Within HSEsol, Ta3O8 (Pmma) is found to have a cell volume (44 atoms) of 579.5 Å³.
LiAg2Cd (Fm-3m) was studied in PET-MAD-S 1.6 (machine-learned potential), where its unit cell volume (16 atoms) equals 279.6 Å³ and its volume per atom equals 17.47 Å³.
Na2In3Br2Cl3 (Cm) was studied in PET-MAD-S 1.6 (machine-learned potential), where its volume of the unit cell (Z = 2) equals 594.2 Å³.
rutile titanium dioxide was studied in rigid-ion Morse (force field), where its conventional cell volume equals 62.80 Å³ and its number of atoms in the cell equals 6.